{"compound": "Nb3MoS7Se", "space_group": "P3m1, no. 156", "method": "GFN1-xTB (tight binding)", "remark": "doubtful: it relaxed to a cell whose proportions differ from the given one's by over 8%", "volume of the unit cell (Z = 1) [Å³]": 200.7}
{"compound": "ZnAlSiN3", "space_group": "I-42d, no. 122", "method": "r2SCAN+rVV10", "volume of the unit cell (Z = 8) [Å³]": 490.6}